Simulation summary

Compound, Symmetry, System, Functional, Result, observed
rhombohedral Ba5H4S2, "R-3m, rhombohedral", -, r2SCAN+rVV10, magnetisation 0.075 T; spin polarisation at Fermi level 100 %, -
trigonal MgHfRh2Ga2, "P-3m1, trigonal", -, DFT (r2SCAN), resistivity times mean free path along worst axis 12.2 ×10⁻¹⁶ Ω m², -
Rb2Pu3TiO12, R-3, -, r2SCAN+U, mean Bader charge (Rb) 0.92 e; mean Bader charge (Pu) 2.71 e; mean Bader charge (Ti) 2.42 e; mean Bader charge (O) -1.03 e, -
hexagonal ruthenium monoboride, "P-6m2, hexagonal", 1.5 GPa, DFT (r2SCAN), reflectance at 589 nm 43.05 %; refractive index at 589 nm 3.365; extinction coefficient at 589 nm 2.141; refractive index at 193 nm 2.391; extinction coefficient at 193 nm 2.092, -
tetragonal magnesium difluoride, "I41/amd, tetragonal", -, hybrid DFT (HSE06), theoretical band gap 9.45 eV, MgF2 (P42/mnm): optical gap 11.8 eV (single crystal)
tetragonal Y2MgZn4Ga3, "P-4m2, tetragonal", -, DFT (r2SCAN), mean Bader basin volume (Y) 17.1 Å³; mean Bader basin volume (Mg) 6.4 Å³; mean Bader basin volume (Zn) 20.0 Å³; mean Bader basin volume (Ga) 21.5 Å³, -
cubic dinitrogen tetraoxide, "Im-3, cubic", -, r2SCAN+rVV10, lattice energy 54.7 kJ/mol; lattice energy without the dispersion term 27.4 kJ/mol, -
hexagonal NaLiO2, "P63/mmc, hexagonal", -, SevenNet-0 (machine-learned potential), formation energy -1.27 eV per atom, -